Calculated properties

crystal; symmetry; system; method; e-ph coupling constant; electronic mean free path at T = 300 K [nm]
NbO; Pm3̄m, no. 221; -; r²SCAN; 0.519; 8.144
Au₂Pd₂In; C2/m, no. 12; on the lattice of Au2Cu2In; GGA-PBEsol; 0.179; 24.89